HSE06 predicts that Fe on the Hf site in glassy HfSiO4 (remark: this method failed its lab check; a learned potential made the glass) has a standard deviation over sites of the +1/0 transition level above the valence band edge of 0.43 eV, a standard deviation over sites of the 0/-1 transition level above the valence band edge of 0.32 eV, a standard deviation over sites of the -1/-2 transition level above the valence band edge of 0.45 eV, a standard deviation over sites of the -2/-3 transition level above the valence band edge of 0.50 eV and a standard deviation over sites of the +1/-1 transition level above the valence band edge of 0.31 eV.
HSE06 predicts that electrons trapped by the film itself in glassy Al2SiO5 (remark: this method failed its lab check; a learned potential made the glass; HSE06 spreads holes too much in silica) has a standard deviation over sites of the -1/-2 transition level above the valence band edge of 0.46 eV and a standard deviation over sites of the 0/-2 transition level above the valence band edge of 0.18 eV.
HSE06 gives Pt on the Zr site in glassy ZrO2 (remark: this method failed its lab check; a learned potential made the glass) a standard deviation over sites of the +1/0 transition level above the valence band edge of 0.22 eV, a standard deviation over sites of the 0/-1 transition level above the valence band edge of 0.26 eV, a standard deviation over sites of the -1/-2 transition level above the valence band edge of 0.53 eV, a standard deviation over sites of the -2/-3 transition level above the valence band edge of 0.29 eV, a standard deviation over sites of the -3/-4 transition level above the valence band edge of 0.87 eV and a standard deviation over sites of the 0/-2 transition level above the valence band edge of 0.34 eV.
HSE06 predicts that Yb on Ta's site in amorphous Ta2O5 (remark: this method failed its lab check; a learned potential made the glass) has a standard deviation over sites of the 0/-1 transition level above the valence band edge of 0.18 eV, a standard deviation over sites of the -1/-2 transition level above the valence band edge of 0.17 eV and a standard deviation over sites of the 0/-2 transition level above the valence band edge of 0.12 eV.
HSE06 predicts that Si on the Ge site in glassy GeO2 (remark: this method failed its lab check; a learned potential made the glass; the carrier often lies away from the defect) has a standard deviation over sites of the +1/0 transition level above the valence band edge of 0.40 eV.
HSE06 predicts that vanadium on the La site in glassy La2Si2O7 (remark: this method failed its lab check; a learned potential made the glass) has a standard deviation over sites of the +2/+1 transition level above the valence band edge of 0.70 eV, a standard deviation over sites of the +1/0 transition level above the valence band edge of 0.49 eV and a standard deviation over sites of the 0/-1 transition level above the valence band edge of 0.40 eV.
HSE06 gives Pt on the Ga site in glassy Ga2O3 (remark: this method failed its lab check; a learned potential made the glass) a standard deviation over sites of the +1/0 transition level above the valence band edge of 0.55 eV, a standard deviation over sites of the 0/-1 transition level above the valence band edge of 0.37 eV and a standard deviation over sites of the +1/-1 transition level above the valence band edge of 0.42 eV.
HSE06 predicts that Y on the Si site in glassy Si2N2O (remark: this method failed its lab check in oxides; a learned potential made the glass) has a standard deviation over sites of the 0/-1 transition level above the valence band edge of 0.32 eV.
HSE06 gives a Na interstitial in glassy Al2MgO4 (remark: this method failed its lab check; a learned potential made the glass; the carrier often lies away from the defect) a standard deviation over sites of the +1/0 transition level above the valence band edge of 0.25 eV.
HSE06 predicts that a Ni interstitial in glassy InGaZnO4 (remark: this method failed its lab check; a learned potential made the glass; often metastable) has a standard deviation over sites of the +2/+1 transition level above the valence band edge of 0.32 eV.
HSE06 gives the Al self-interstitial in glassy Al3NO3 (remark: this method failed its lab check in oxides; a learned potential made the glass) a standard deviation over sites of the +3/+2 transition level above the valence band edge of 1.15 eV, a standard deviation over sites of the +2/+1 transition level above the valence band edge of 0.92 eV and a standard deviation over sites of the +3/+1 transition level above the valence band edge of 0.98 eV.
HSE06 predicts that interstitial Cu in amorphous Zr2Al2O7 (remark: this method failed its lab check; a learned potential made the glass) has a standard deviation over sites of the +3/+2 transition level above the valence band edge of 0.35 eV, a standard deviation over sites of the +2/+1 transition level above the valence band edge of 0.45 eV, a standard deviation over sites of the 0/-1 transition level above the valence band edge of 0.71 eV and a standard deviation over sites of the +1/-1 transition level above the valence band edge of 0.31 eV.